Computed values

| Crystal | Space group | System | Method | Remark | Result |
|---|---|---|---|---|---|
| AlSb/In0.875Ga0.125As on GaSb(001) | - | - | HSE06 + SOC | - | conduction-band offset (In₀.₈₇₅Ga₀.₁₂₅As minus AlSb) -1.388 eV; valence-band offset (AlSb minus In₀.₈₇₅Ga₀.₁₂₅As) 0.151 eV; theoretical E_g(AlSb) 1.456 eV; theoretical E_g(In₀.₈₇₅Ga₀.₁₂₅As) 0.218 eV |
| O₄RuSb | P2/c | - | r2SCAN | - | m_e* at 3° from [101̄] 2.0 m0; electron mass parallel to the b-axis 6.3 m0; m_e* at 10° from [101] 12 m0 |
| La2C2Cl | C2/c | (100) surface, ending in half a plane of Cl over La | r2SCAN | - | directionally averaged tensile surface stress 0.1 N/m |
| bilayer with SnSe₂ on top of HfSSe | - | - | r2SCAN+rVV10 | - | binding energy E_b 13.29 meV/Å²; interlayer distance 3.493 Å; interface dipole Δ -0.041 eV |
| AsCdGaS | R3m | vanadium-for-gallium substitution | r2SCAN with HSE06 band edges | further charges may be stable | charge-state transition level (+1/0) referenced to the VBM 0.10 eV; charge-state transition level (+1/0) under the CBM 1.29 eV |
| Ga₂In₅Sn₅ | C2/m | - | r2SCAN | - | width of the energy range where the principal components of Re ε differ in sign 0.00 eV; mean interband ε″ (800–2500 nm) 89 |
| Pt₆SnTl | P4/mmm | - | r2SCAN | - | plasma frequency ω_p 2.64 eV; Fermi-surface rms average of v_F 2.88 ×10⁵ m/s; ρ_0λ product 21.8 ×10⁻¹⁶ Ω m²; minimum plasma frequency 2.63 eV; largest principal plasma frequency 2.64 eV; product of resistivity and electron mean free path along the most favourable axis 21.7 ×10⁻¹⁶ Ω m² |
| Ag₂MgSe₄Sn | I4̄2m | - | r2SCAN + SOC | The undoped crystal's own electrons and holes change the coefficient by 10 μV/K or more up to 10¹⁸ per cm³ at 600 K and up to 10¹⁹ at 900 K, and the second set's often at heavier doping and lower temperature too. Those values, of which some even have their sign reversed, hang on the gap, and on giving electrons and holes the same relaxation time. r2SCAN usually makes a gap too narrow. HSE06 gives these bands a gap of 0.97 eV | intrinsic a-axis conductivity normalised by the relaxation time τ at 300 K 0.00030 ×10¹⁸ per Ω m s; intrinsic a-axis conductivity normalised by the relaxation time τ at 600 K 0.063 ×10¹⁸ per Ω m s; intrinsic a-axis conductivity normalised by the relaxation time τ at 900 K 0.48 ×10¹⁸ per Ω m s; conductivity-to-relaxation-time ratio (undoped, c direction, 300 K) 0.00022 ×10¹⁸ per Ω m s; conductivity-to-relaxation-time ratio (undoped, c direction, 600 K) 0.048 ×10¹⁸ per Ω m s; conductivity-to-relaxation-time ratio (undoped, c direction, 900 K) 0.37 ×10¹⁸ per Ω m s |
| Sr3Rh3Sn | Cmcm | - | r2SCAN | - | Fermi-level density of states 0.55 per eV per atom |
| Fe₂Ge₇La₃ | Cmmm | - | r2SCAN | - | magnetization M 0.0 μB/atom |
| LiO₃Re | R3c | - | r2SCAN | - | theoretical band gap including spin-orbit coupling 0.00 eV |
| cubic RuSi(100)/trigonal GeO₂(101̄1) stack | - | - | r2SCAN+rVV10 | - | smallest cross-interface atomic separation 1.71 Å |